DFT results

AlAgSe₂ (P3m1) was studied in DFT (PBEsol), where its conventional cell volume equals 83.57 Å³, its number of atoms in the cell equals 4 and its volume per atom equals 20.89 Å³.
NbSTe (P6₃mc) was studied in PBE+D3(BJ), where its conventional cell volume (Z = 2) equals 133.0 Å³.
In₂Se₂S (I4₁md) was studied in r2SCAN+rVV10, where its conventional cell volume (Z = 4) equals 658.2 Å³.
ScC₂ (P6/mmm) was studied in DFT (PBEsol), where its conventional cell volume equals 24.50 Å³ and its number of formula units Z equals 1.
MoSnZrO₆ (Cm) was studied in DFT (PBEsol), where its conventional cell volume (Z = 2) equals 201.9 Å³ and its volume per atom equals 11.22 Å³.
Within DFT (PBEsol), Al₃Au₅CoZr₃ (Imm2) is found to have a conventional cell volume of 407.7 Å³ and a number of formula units Z of 2.
Within r2SCAN meta-GGA, Pt₉Y₂Ba (R-3m) is found to have a conventional cell volume (hexagonal axes, Z = 3) of 681.5 Å³ and a volume per atom of 18.93 Å³.
AlRu₂Nb (P4/mmm) was studied in SevenNet-0 (machine-learned potential), where its conventional cell volume (4 atoms) equals 58.97 Å³ and its volume per atom equals 14.74 Å³.
Within DFT (PBEsol), Sn₄S₂SeTe (Cmmm) is found to have a conventional cell volume of 418.1 Å³ and a number of formula units Z of 2.
Ag₃PS₄ (Pmn2₁) was studied in r2SCAN+rVV10, where its conventional cell volume equals 333.8 Å³ and its number of atoms in the cell equals 16.
hcp Cu (P6₃/mmc) was studied in DFT (PBE), where its conventional cell volume (2 atoms) equals 23.82 Å³.
CoSc₃C₄ (Immm) was studied in PET-OMat-S (machine-learned potential), where its conventional cell volume (16 atoms) equals 178.4 Å³.
Within SevenNet-0 (machine-learned potential), Sn₂CaRb₂Se₄ (C2/m) is found to have a conventional cell volume (18 atoms) of 597.6 Å³.
ST12 Ge was studied in DFT (PBEsol), where its conventional cell volume (12 atoms) equals 245.4 Å³.
Within DFT (PBEsol), NbSi₅Mo₂Ru₄ (I4/mmm) is found to have a conventional cell volume (Z = 2) of 319.5 Å³.
PdGa (Pm-3m) was studied in PBEsol+SOC, where its conventional cell volume (Z = 1) equals 28.79 Å³.
CaO₂ (C2/c) was studied in PET-MAD-S 1.6 (machine-learned potential), where its conventional cell volume equals 148.0 Å³ and its number of formula units Z equals 4.
V2O2(OH)3 (Cm) was studied in r2SCAN+rVV10, where its conventional cell volume (20 atoms) equals 169.4 Å³.
GaCoFeZr (F-43m) was studied in optPBE-vdW, where its conventional cell volume equals 221.7 Å³ and its number of atoms in the cell equals 16.
Within r2SCAN meta-GGA, WGeSn (C2/m) is found to have a conventional cell volume of 207.5 Å³ and a number of formula units Z of 4.
Cd3ZnSe4 (Pmc21) was studied in Stillinger-Weber (force field), where its conventional cell volume equals 422.1 Å³ and its number of atoms in the cell equals 16.
Hf2V3Mn (R-3m) was studied in SCAN, where its conventional cell volume (hexagonal axes) equals 274.6 Å³, its number of formula units Z equals 3 and its volume per atom equals 15.26 Å³.
Within rev-vdW-DF2, Ag₃SO₄F (P-43m) is found to have a conventional cell volume of 126.3 Å³, a number of formula units Z of 1 and a volume per atom of 14.03 Å³.
Within MACE-MPA-0 (machine-learned potential), NbAlPb₂O₆ (Fm-3m) is found to have a conventional cell volume of 502.7 Å³ and a number of atoms in the cell of 40.